DFT results

[r2SCAN+rVV10] SrCaSn2P2 [P4mm]: colour parameter L* = 70, CIELAB red-green coordinate a* = -3, colour coordinate b* = 9, chroma in the CIE L*a*b* colour space = 9
[DFT-r2SCAN] Ti3Co2In3 [P-62m, #189]: colour parameter L* = 79, CIELAB red-green coordinate a* = 1, colour coordinate b* = 3, chroma in the CIE L*a*b* colour space = 3
[DFT-r2SCAN] Hf4InC2Te [P-6m2, #187]: colour parameter L* = 73, CIELAB red-green coordinate a* = 0.00, colour coordinate b* = 5, chroma in the CIE L*a*b* colour space = 5
[DFT-r2SCAN] YSc3Rh2 [Pmc21, #26]: colour parameter L* = 74, CIELAB red-green coordinate a* = 3, colour coordinate b* = -1, chroma in the CIE L*a*b* colour space = 3
[DFT-r2SCAN] YFeNiP2 [I-4m2]: colour parameter L* = 73, CIELAB red-green coordinate a* = -1, colour coordinate b* = 2, chroma in the CIE L*a*b* colour space = 2
[r2SCAN+rVV10] LaAuSb2 [I4/mmm]: colour parameter L* = 80, CIELAB red-green coordinate a* = -3, colour coordinate b* = -1, chroma in the CIE L*a*b* colour space = 3
[DFT-r2SCAN] La2Au3ZnSn4 [P-4m2, #115]: colour parameter L* = 80, CIELAB red-green coordinate a* = 0.00, colour coordinate b* = 0.00, chroma in the CIE L*a*b* colour space = 0.00
[DFT-r2SCAN] YCoGe2 [Immm, #71]: colour parameter L* = 73, CIELAB red-green coordinate a* = -1, colour coordinate b* = 1, chroma in the CIE L*a*b* colour space = 1
[DFT-r2SCAN] Ti3Nb2Mo [P21/m, #11]: colour parameter L* = 78, CIELAB red-green coordinate a* = 4, colour coordinate b* = 1, chroma in the CIE L*a*b* colour space = 4
[DFT-r2SCAN] SrPd3Ge2 [Imma, #74]: colour parameter L* = 76, CIELAB red-green coordinate a* = -6, colour coordinate b* = 6, chroma in the CIE L*a*b* colour space = 9
[DFT-r2SCAN] CaMgAu4Zn2 [R-3m, #166]: colour parameter L* = 90, CIELAB red-green coordinate a* = 1, colour coordinate b* = 12, chroma in the CIE L*a*b* colour space = 12
[DFT-r2SCAN] Pd3Pt2Bi2 [C2/m, #12]: colour parameter L* = 81, CIELAB red-green coordinate a* = 1, colour coordinate b* = 4, chroma in the CIE L*a*b* colour space = 4
[DFT-r2SCAN] Zr4N5 [C2/m]: colour parameter L* = 50, CIELAB red-green coordinate a* = 7, colour coordinate b* = -16, chroma in the CIE L*a*b* colour space = 17
[DFT-r2SCAN] Y6Mg23Si [Fm-3m, #225]: colour parameter L* = 85, CIELAB red-green coordinate a* = 0.00, colour coordinate b* = -4, chroma in the CIE L*a*b* colour space = 4
[DFT-r2SCAN] LuAgSi [P-62m, #189]: colour parameter L* = 74, CIELAB red-green coordinate a* = 0.00, colour coordinate b* = -1, chroma in the CIE L*a*b* colour space = 1
[DFT-r2SCAN] HfCu2Zn2 [Pmmn]: colour parameter L* = 78, CIELAB red-green coordinate a* = 2, colour coordinate b* = 9, chroma in the CIE L*a*b* colour space = 9